First-principles data

Formula  Symmetry  Case  Functional  Surface EA [eV]
Cd2ZnTe3  Cc  (101) surface, ending in Te over Cd2ZnTe, from the bulk band edges  hybrid DFT (HSE06)  3.9
monoclinic Pb6Se5Te (010) surface  C2/m, No. 12  13.1 Å thick  revTPSS  3.6
RbO3  P21/c  (10-1) surface, ending in O over Rb, from the bulk band edges  hybrid DFT (HSE06)  2.7
orthorhombic AgNiF3 (001) surface  Cmcm, No. 63  terminated by F over Ni, from the bulk band edges  hybrid DFT (HSE06)  4.1
tetragonal MgCdSSe (110) surface  P4/mmm, No. 123  8.2 Å thick  DFT (r2SCAN)  4.7
triclinic CuCd2(PO4)2 (001) surface  P-1, No. 2  terminated by O over O and Cd, from the bulk band edges  hybrid DFT (HSE06)  3.5
monoclinic CoCrS2Br2  P21/m, No. 11  two-dimensional crystal, 1L  rev-vdW-DF2  5.7
trigonal BaTiRuO6 (0001) surface  P312, No. 149  terminated by a half layer of Ba over 3 O, from the bulk band edges  DFT (r2SCAN)  3.3